| Formula | Space group | System | Functional | Result |
|---|---|---|---|---|
| rhombohedral CrMoF$_{6}$ | #148 | for T = 600 K | r2SCAN+U | frequency ω at which the normalized cumulative κ$_{L}$ of 100 nm grains reaches 50% 74 1/cm; frequency ω at which the normalized cumulative κ$_{L}$ of 100 nm grains reaches 90% 248 1/cm |
| Na2CuP2O7 | C2/c | at 300 K | r2SCAN | frequency ω at which the normalized cumulative κ$_{L}$ of 100 nm grains reaches 50% 53 1/cm; frequency ω at which the normalized cumulative κ$_{L}$ of 100 nm grains reaches 90% 236 1/cm |
| Be2Si2As3P | C2 | at 300 K | r2SCAN | frequency ω at which the normalized cumulative κ$_{L}$ of 100 nm grains reaches 50% 108 1/cm; frequency ω at which the normalized cumulative κ$_{L}$ of 100 nm grains reaches 90% 174 1/cm |
| BaPbGeO4 | P212121 | at 300 K | r2SCAN | frequency ω at which the normalized cumulative κ$_{L}$ of 100 nm grains reaches 50% 34 1/cm; frequency ω at which the normalized cumulative κ$_{L}$ of 100 nm grains reaches 90% 155 1/cm |
| chantalite (CaAl$_{2}$SiO$_{4}$(OH)$_{4}$) | - | for T = 300 K | r2SCAN | frequency ω at which the normalized cumulative κ$_{L}$ of 100 nm grains reaches 50% 112 1/cm |
| orthorhombic NaCdAlF$_{6}$ | #62 | for T = 300 K | r2SCAN | frequency ω at which the normalized cumulative κ$_{L}$ of 100 nm grains reaches 50% 60 1/cm; frequency ω at which the normalized cumulative κ$_{L}$ of 100 nm grains reaches 90% 515 1/cm |
| rhombohedral In$_{2}$Se$_{3}$ (indium(III) selenide) | #167 | for T = 300 K | r2SCAN+rVV10 | frequency ω at which the normalized cumulative κ$_{L}$ of 100 nm grains reaches 50% 47 1/cm; frequency ω at which the normalized cumulative κ$_{L}$ of 100 nm grains reaches 90% 125 1/cm |
| AlScBa2Se5 | Cmc2_1 | calculated at 600 K | r2SCAN+rVV10 | frequency ω at which the normalized cumulative κ$_{L}$ of 100 nm grains reaches 50% 46 1/cm; frequency ω at which the normalized cumulative κ$_{L}$ of 100 nm grains reaches 90% 135 1/cm |
| tetragonal Tl$_{2}$PdCl$_{4}$ | #123 | for T = 300 K | r2SCAN+rVV10 | frequency ω at which the normalized cumulative κ$_{L}$ of 100 nm grains reaches 50% 26 1/cm; frequency ω at which the normalized cumulative κ$_{L}$ of 100 nm grains reaches 90% 95 1/cm |
| BiGa2Al(BO3)4 | C2 | at 600 K | r2SCAN | frequency ω at which the normalized cumulative κ$_{L}$ of 100 nm grains reaches 50% 98 1/cm; frequency ω at which the normalized cumulative κ$_{L}$ of 100 nm grains reaches 90% 299 1/cm |
| tetragonal ZnNi$_{2}$O$_{4}$ | #88 | for T = 600 K | r2SCAN+U | frequency ω at which the normalized cumulative κ$_{L}$ of 100 nm grains reaches 50% 97 1/cm; frequency ω at which the normalized cumulative κ$_{L}$ of 100 nm grains reaches 90% 261 1/cm |
| trirutile cobalt tantalate | - | for T = 600 K | r2SCAN+U | frequency ω at which the normalized cumulative κ$_{L}$ of 100 nm grains reaches 50% 91 1/cm; frequency ω at which the normalized cumulative κ$_{L}$ of 100 nm grains reaches 90% 320 1/cm |